First-principles data

[r2SCAN+rVV10 shifted to the HSE06 gap] Na2Zn2(C2O4)3·2H2O (No. 14): refractive index at long wavelengths = 1.58, electronic permittivity = 2.50, refractive index at 589 nm = 1.60, birefringence at long wavelengths = 0.131, birefringence at 589 nm = 0.138, Abbe number = 53
[r2SCAN+U+rVV10 shifted to the HSE06 gap] Cs2PbCrCl6 (I4/m): refractive index at long wavelengths = 1.83, electronic permittivity = 3.34, refractive index at 589 nm = 1.88, birefringence at long wavelengths = 0.026, birefringence at 589 nm = 0.034, onset of direct absorption at 1 per μm = 2.72 eV
[r2SCAN+rVV10 shifted to the HSE06 gap] Ag(C2H6N2S)(CN) (No. 2): refractive index at long wavelengths = 1.84, electronic permittivity = 3.37, refractive index at 589 nm = 1.88, birefringence at long wavelengths = 0.295, birefringence at 589 nm = 0.323, Abbe number = 24
[r2SCAN shifted to the HSE06 gap] YAg2InS4 (Imma): refractive index at long wavelengths = 2.83, electronic permittivity = 7.98, refractive index at 589 nm = 3.07, birefringence at long wavelengths = 0.101, birefringence at 589 nm = 0.135, onset of direct absorption at 1 per μm = 1.47 eV
[r2SCAN+U shifted to the HSE06 gap] SrCoRhO6 (P1): refractive index at long wavelengths = 2.86, electronic permittivity = 8.15, refractive index at 589 nm = 3.38, birefringence at long wavelengths = 0.575, birefringence at 589 nm = 0.984, onset of direct absorption at 1 per μm = 1.55 eV
[r2SCAN+rVV10 shifted to the HSE06 gap] C11H17NO2 (No. 4): refractive index at long wavelengths = 1.68, electronic permittivity = 2.81, refractive index at 589 nm = 1.70, birefringence at long wavelengths = 0.141, birefringence at 589 nm = 0.157, Abbe number = 34
[r2SCAN shifted to the HSE06 gap] AcBiTiO6 (No. 163): refractive index at long wavelengths = 2.12, electronic permittivity = 4.50, refractive index at 589 nm = 2.21, birefringence at long wavelengths = 0.138, birefringence at 589 nm = 0.173, Abbe number = 16
[r2SCAN+rVV10 shifted to the HSE06 gap] Ca3InAs3 (Pnma): refractive index at long wavelengths = 3.06, electronic permittivity = 9.36, refractive index at 589 nm = 3.67, birefringence at long wavelengths = 0.079, birefringence at 589 nm = 0.232, onset of direct absorption at 1 per μm = 1.52 eV
[r2SCAN shifted to the HSE06 gap] double perovskite Ba2CaTeO6: refractive index at long wavelengths = 1.88, electronic permittivity = 3.54, refractive index at 589 nm = 1.91, Abbe number = 49, onset of direct absorption at 1 per μm = 5.91 eV, theoretical onset above band gap = 0.69 eV
[r2SCAN shifted to the HSE06 gap] CuCrS2 (No. 160): refractive index at long wavelengths = 3.13, electronic permittivity = 9.77, refractive index at 589 nm = 3.85, birefringence at long wavelengths = 0.165, birefringence at 589 nm = 0.412, onset of direct absorption at 1 per μm = 2.21 eV
[r2SCAN+rVV10 shifted to the HSE06 gap] Bi4V2O11 (No. 1): refractive index at long wavelengths = 2.14, electronic permittivity = 4.56, refractive index at 589 nm = 2.21, birefringence at long wavelengths = 0.083, birefringence at 589 nm = 0.094, Abbe number = 20 [experimental value: Bi2VO5.5 (alloy): refractive index = 2.42 (visible range, exact wavelength not stated; sol-gel film annealed at 650 C, spectroscopic ellipsometry)]
[r2SCAN shifted to the HSE06 gap] ZnGa2S4 (No. 111): refractive index at long wavelengths = 2.34, electronic permittivity = 5.47, refractive index at 589 nm = 2.44, birefringence at long wavelengths = 0.016, birefringence at 589 nm = 0.017, Abbe number = 18